Simulation summary

We ran RS-DDH on C₁₂H₁₁Cl₃CoN₆ (P1̄) (at a pressure of 0.5 GPa) and found that its largest atomic spin magnetic moment is 2.571 μ_B.